First-principles data

formula	symmetry	case	theory	mean lattice thermal conductivity at 300 K by the Boltzmann equation in a learned potential [W/(m K)]	lattice thermal conductivity in its best direction at 300 K by the Boltzmann equation in a learned potential [W/(m K)]	lattice thermal conductivity in its worst direction at 300 K by the Boltzmann equation in a learned potential [W/(m K)]	ratio of the best direction's lattice thermal conductivity to the worst's at 300 K by the Boltzmann equation in a learned potential	mean lattice thermal conductivity with one isotope of each element at 300 K by the Boltzmann equation in a learned potential [W/(m K)]	mean width of the phonons, as a share of their frequency, at 300 K by the Boltzmann equation in a learned potential [%]	lab value
Be5CdPd2Te8	P-4m2	temperature: 300	Boltzmann equation in PET-MAD, on a structure that the potential relaxed and DFT didn't	6.87	9.45	1.72	5.51	7.51	0.80	-
MgMnO2	R-3m	temperature: 300	Boltzmann equation in PET-OMat, on a structure that the potential relaxed and DFT didn't	12.22	12.86	10.93	1.18	12.39	2.30	-
Mn2O6Ti	P-31m	temperature: 300	Boltzmann equation in PET-OMat, on a structure that the potential relaxed and DFT didn't	9.21	9.69	8.25	1.17	9.25	1.60	-
O6RbTeV	Ima2	temperature: 300	Boltzmann equation in PET-MAD, on a structure that the potential relaxed and DFT didn't	1.76	2.23	1.41	1.58	1.76	5.14	-
CuAlO2	P63/mmc	temperature: 300	Boltzmann equation in PET-MAD, on a structure that the potential relaxed and DFT didn't	57.42	64.45	53.91	1.20	58.86	1.18	CuAlO2 (delafossite, R-3m): thermal conductivity 3.5 W/(m K) (298 K)
ordered Cs1.5Rb0.5HfO3	Ama2	temperature: 300	Boltzmann equation in PET-MAD, on a structure that the potential relaxed and DFT didn't	0.98	1.72	0.58	2.96	0.98	4.90	-
La2O6PtZn	P2_1/c	temperature: 300	Boltzmann equation in PET-MAD, on a structure that the potential relaxed and DFT didn't	3.68	4.24	3.34	1.27	3.69	3.06	-
NaAgBeAl2O5	R3m	temperature: 300	Boltzmann equation in PET-MAD, on a structure that the potential relaxed and DFT didn't	30.25	40.99	8.76	4.68	31.12	0.79	-
AlGe2NaSi	P3m1	temperature: 300	Boltzmann equation in PET-MAD, on a structure that the potential relaxed and DFT didn't	3.61	4.74	1.36	3.48	3.69	2.31	-